Computed values

amorphous Hf80Ba20 oxide; r2SCAN+rVV10 (remark: a learned potential made the glass); electronic dielectric constant: 4.03; static dielectric constant: 18.1
melt-quenched amorphous Ge₂₅Ga₂₂Te₅₃; r2SCAN+rVV10 (remark: a learned potential made the glass); electronic dielectric constant: 13.7; static dielectric constant: 21.9
melt-quenched amorphous 81Y₂O₃–19Al₂O₃ (mol%); r2SCAN+rVV10 (remark: a learned potential made the glass); electronic dielectric constant: 3.73; static dielectric constant: 16.9
melt-quenched amorphous 73.3SiO₂–22TiO₂–4.7Al₂O₃ (mol%); r2SCAN+rVV10 (remark: a learned potential made the glass); electronic dielectric constant: 2.55; static dielectric constant: 5.44